Pd3PtS4 [P42/m]
functional: r2SCAN meta-GGA
cell volume V: 277.0 Å³
number of formula units Z: 2
volume per atom: 17.31 Å³

C3N2V2Zr3 [I4/mmm]
functional: MACE-MPA-0 (machine-learned potential)
cell volume V: 228.9 Å³
number of formula units Z: 2

AsBiCa2O6 [Cmc21]
functional: r2SCAN meta-GGA
volume of the conventional unit cell: 587.6 Å³
number of formula units Z: 4

AuInSb2 [P3m1]
functional: PET-MAD-S 1.6 (machine-learned potential)
volume of the unit cell (Z = 1): 127.3 Å³